First-principles data

Mn3Sb2O4Br4 (Cmce, orthorhombic) by r2SCAN+U+rVV10 -> total magnetic moment 0.00 μB per formula unit